Computed values

Calculations on Ta6Cr5Mn [Immm] with r2SCAN yield a Ta-site μ_spin magnitude (incl. SOC) of 0.22 μ_B, a Mn-site μ_spin magnitude (incl. SOC) of 0.47 μ_B and a total spin moment (SOC included) of 3.98 μB per formula unit.

Calculations on Y6MnSn2S14 [P3] with r2SCAN yield a Mn-site μ_spin magnitude (incl. SOC) of 4.24 μ_B.

Calculations on CuWO3F2 [P2_1/m] with r2SCAN yield a Cu-site μ_spin magnitude (incl. SOC) of 0.74 μ_B.

With r2SCAN, we obtain for CeU4CN4 [R-3m] a Ce-site μ_spin magnitude (incl. SOC) of 0.04 μ_B and a U-site μ_spin magnitude (incl. SOC) of 1.26 μ_B.

Calculations on U2MnC3 [Immm] with r2SCAN yield a U-site μ_spin magnitude (incl. SOC) of 0.86 μ_B and a Mn-site μ_spin magnitude (incl. SOC) of 2.25 μ_B.

With r2SCAN, we obtain for FePt4Ag [P4/mmm] a Fe-site μ_spin magnitude (incl. SOC) of 3.33 μ_B and a total spin moment (SOC included) of 3.93 μB per formula unit.

Calculations on AgVI3 [R-3] with r2SCAN+U+rVV10 yield a V-site μ_spin magnitude (incl. SOC) of 2.70 μ_B and a total spin moment (SOC included) of 3.00 μB per formula unit.

With r2SCAN, we obtain for Ba2LaHfO6 [C2/m] an O-site μ_spin magnitude (incl. SOC) of 0.16 μ_B and a total spin moment (SOC included) of 0.97 μB per formula unit.

Calculations on RbCrPuO6 [P2_1] with r2SCAN+U yield a Pu-site μ_spin magnitude (incl. SOC) of 2.27 μ_B.

Calculations on TlZnF6 [R-3] with r2SCAN yield a Zn-site μ_spin magnitude (incl. SOC) of 0.25 μ_B and a total spin moment (SOC included) of 1.00 μB per formula unit.

With r2SCAN, we obtain for MnIr4Ga3 [I4/mmm] a Mn-site μ_spin magnitude (incl. SOC) of 3.86 μ_B, an Ir-site μ_spin magnitude (incl. SOC) of 0.16 μ_B and a total spin moment (SOC included) of 4.52 μB per formula unit.

With r2SCAN+rVV10, we obtain for MnPdTe4 [P2/m] a Mn-site μ_spin magnitude (incl. SOC) of 3.73 μ_B and a total spin moment (SOC included) of 3.35 μB per formula unit.

With r2SCAN, we obtain for LaFeHf2N4 [Cmcm] a Fe-site μ_spin magnitude (incl. SOC) of 2.16 μ_B.

Calculations on CrVI6 [C2/c] with r2SCAN+U+rVV10 yield a Cr-site μ_spin magnitude (incl. SOC) of 3.21 μ_B, a V-site μ_spin magnitude (incl. SOC) of 2.05 μ_B and a total spin moment (SOC included) of 5.04 μB per formula unit.

With r2SCAN, we obtain for NiRh4Pt5 [Pmmm] a Ni-site μ_spin magnitude (incl. SOC) of 0.97 μ_B.

With r2SCAN+U, we obtain for Ni2Fe3Sn(PO4)6 [R3] a Ni-site μ_spin magnitude (incl. SOC) of 1.75 μ_B, a Fe-site μ_spin magnitude (incl. SOC) of 3.97 μ_B and a total spin moment (SOC included) of 18.56 μB per formula unit.

Calculations on CsPb2PuBr8 [P2/m] with r2SCAN+rVV10 yield a Pu-site μ_spin magnitude (incl. SOC) of 4.62 μ_B and a total spin moment (SOC included) of 4.85 μB per formula unit.

Calculations on GdSbSe [P4/nmm] with r2SCAN+rVV10 yield a Gd-site μ_spin magnitude (incl. SOC) of 7.00 μ_B.

Calculations on Li3InU3Se8 [R-3m] with r2SCAN yield a U-site μ_spin magnitude (incl. SOC) of 2.30 μ_B and a total spin moment (SOC included) of 7.60 μB per formula unit.

With r2SCAN+U, we obtain for CrUO4 [Pbcn] a Cr-site μ_spin magnitude (incl. SOC) of 2.39 μ_B, a U-site μ_spin magnitude (incl. SOC) of 0.90 μ_B and a total spin moment (SOC included) of 3.93 μB per formula unit.

With r2SCAN, we obtain for NpTi4S8 [R-3m] a Np-site μ_spin magnitude (incl. SOC) of 3.35 μ_B.

Calculations on Ca2LaMn4AmO12 [Pm] with r2SCAN+U yield a Mn-site μ_spin magnitude (incl. SOC) of 3.17 μ_B, an Am-site μ_spin magnitude (incl. SOC) of 5.06 μ_B and a total spin moment (SOC included) of 19.82 μB per formula unit.

With r2SCAN+U, we obtain for Li2PbNpCl8 [P-1] a Np-site μ_spin magnitude (incl. SOC) of 2.72 μ_B and a total spin moment (SOC included) of 2.87 μB per formula unit.

With r2SCAN+rVV10, we obtain for Rb2PuO2Br4 [C2/m] a Pu-site μ_spin magnitude (incl. SOC) of 1.49 μ_B and a total spin moment (SOC included) of 1.87 μB per formula unit.

With r2SCAN, we obtain for PuAgCd [P-6m2] a Pu-site μ_spin magnitude (incl. SOC) of 5.03 μ_B.

Calculations on Ni2Pt [Cmcm] with r2SCAN yield a Ni-site μ_spin magnitude (incl. SOC) of 0.86 μ_B, a Pt-site μ_spin magnitude (incl. SOC) of 0.38 μ_B and a total spin moment (SOC included) of 1.95 μB per formula unit.

With r2SCAN+U, we obtain for Mg2FeSbO6 [P2_1/m] a Fe-site μ_spin magnitude (incl. SOC) of 4.01 μ_B.

Calculations on KPu2S3 [P6_3/mmc] with r2SCAN+rVV10 yield a Pu-site μ_spin magnitude (incl. SOC) of 4.72 μ_B and a total spin moment (SOC included) of 10.67 μB per formula unit.

Calculations on TlPb2OsO6 [P2_1/c] with r2SCAN yield an Os-site μ_spin magnitude (incl. SOC) of 0.42 μ_B and a total spin moment (SOC included) of 0.88 μB per formula unit.

Calculations on Tl2TcBr2Cl4 [I4/mmm] with r2SCAN+rVV10 yield a Tc-site μ_spin magnitude (incl. SOC) of 2.02 μ_B.

Calculations on TaNi3Se4 [P-43m] with r2SCAN yield a Ni-site μ_spin magnitude (incl. SOC) of 0.81 μ_B and a total spin moment (SOC included) of 2.99 μB per formula unit.

With r2SCAN+U, we obtain for PbGaPuO5 [C2/c] a Pu-site μ_spin magnitude (incl. SOC) of 2.59 μ_B and a total spin moment (SOC included) of 2.84 μB per formula unit.